DFT results

La2MgRuC (P4/mmm) by r2SCAN → unit-cell volume (5 atoms) 115.5 Å³, volume per atom 23.09 Å³
rhombohedral Ni<sub>4</sub>Pt<sub>3</sub> (R3, No. 146) by r2SCAN → unit-cell volume (hexagonal axes, 21 atoms) 270.1 Å³, volume per atom 12.86 Å³